Computed values

We ran PET-MAD-S 1.6 (machine-learned potential) on InGa2AsBi2 (space group I-4m2) and found that its B0 is 44 GPa.

We ran r²SCAN on crystalline Ti3ScN4 on amorphous HfO2 (remark: a learned potential made the glass) and found that its vacuum work function of the separated metal slab is 2.412 eV and its work of separation with slabs frozen at the interface geometry is 1.865 J/m^2.

We ran r²SCAN on Fe3Ge (space group I4/mmm) and found that its magnetic moment on the germanium atom is -0.08 Bohr magnetons.

When interstitial Rh in ZnRh2Se4 (space group Fd-3m) is calculated with HSE06, the double donor level (2+/1+) above Ev is 0.17 eV, the double donor level (2+/1+) below Ec is 1.16 eV, the donor level (1+/0) above Ev is 0.78 eV and the donor level (1+/0) below Ec is 0.55 eV.

When AuSbO2 (space group R-3m) (at the lattice parameters of InSbO2) is calculated with r²SCAN, the density of electronic states g(E) within roughly 0.2 eV on either side of the Fermi level is 1.236 states/eV per atom and the average Fermi velocity is 2.727 10⁵ m/s.

When Ca6SeTe3S2 (space group C2) is calculated with HSE06, the calculated Eg is 2.29 eV.

When BeB11CAs3 (space group P1) is calculated with a learned potential, on a structure that the potential relaxed and DFT didn't, the volume after relaxation with a machine-learning interatomic potential instead of DFT is 9.77 Å^3/atom, the ΔEf with both energy and relaxation from an ML potential instead of DFT is -0.007 eV per atom and the MLIP energy above competing phases (MLIP-relaxed structure, no DFT relaxation) is 203 meV/atom.

We ran HSE06 on the Zn_Al-Vac_Al complex in wurtzite aluminium nitride (space group P63mc) (remark: Zn_Al–v_Al(+1) can rearrange into a lower defect; Zn_Al–v_Al can rearrange into a lower defect) and found that its donor level (1+/0) above Ev is 0.52 eV and its donor level (1+/0) below Ec is 5.08 eV.

We ran r²SCAN+rVV10 on Cs2LiNbS4 (space group P-1) and found that its maximum phonon wavenumber is 486 1/cm, its maximum longitudinal phonon frequency at the Gamma point is 486 1/cm, its average phonon frequency is 186 1/cm, its Debye temperature ΘD based on the mean phonon frequency ⟨ω⟩ is 356 K, its maximum phonon gap is 70 1/cm and its E_ZPE is 34.5 meV/atom.

We ran r²SCAN shifted to the HSE06 gap on TlRhF5 (space group C2/c) and found that its long-wavelength refractive index is 2.01, its optical permittivity ε_opt is 4.04, its RI at 589 nm is 2.08, its optical anisotropy Δn in the long-wavelength limit is 0.125, its Δn at 589 nm is 0.103 and its absorption threshold for vertical transitions at α = 1 μm⁻¹ is 1.75 eV.

We ran r²SCAN+rVV10 shifted to the HSE06 gap on KInP (space group C2/m) and found that its n(589 nm) nearly ⊥ ab is 3.01, its refractive index along the b axis at 589 nm is 3.52 and its refractive index at 589 nm in a direction 3° from the a axis is 3.60.

We ran HSE06 on K6AuBr5 (space group C2/m) and found that its calculated direct band gap is 4.65 eV, its calculated energy gap including spin-orbit interaction is 4.53 eV and its calculated smallest same-k valence-to-conduction gap with SOC is 4.55 eV.

We ran PET-MAD-S 1.6 (machine-learned potential) on the (010) Ag4CuIn surface (space group Amm2) (4.4 Å thick layer) and found that its surface energy is 0.97 J/m^2.

When rhombohedral MgPdF6 (0001) deposited on rhombohedral CaPtF6 (01-12) is calculated with r²SCAN+rVV10 with HSE06 band edges, the valence band discontinuity ΔEv (positive if higher in the film) is -2.54 eV and the conduction band discontinuity ΔEc (positive if higher in the film) is -2.95 eV.

When BaSe2S (space group P-421m) (-3% uniaxial strain along [100], other dimensions held) is calculated with r²SCAN, the calculated Eg is 1.23 eV.

We ran r²SCAN+rVV10 on Cmc21 BaZnF4(110) on P42/mnm SnO2(101) and found that its work of separation (WoS) is 1.44 J/m^2, its shortest film–substrate distance is 1.91 Å and its interfacial dipole is -0.77 eV.